First-principles data

| Formula | Space group | System | Theory | E_vac − E_CBM [eV] |
|---|---|---|---|---|
| InGa3Al2N6 | P31m | (10-10) surface, 9.6 Å film | DFT-LDA | 4.4 |
| Cs2NaCoC6N6(10-1) surface | P21/c | N-terminated, with N, C and C beneath, from the bulk band edges | HSE | 1.7 |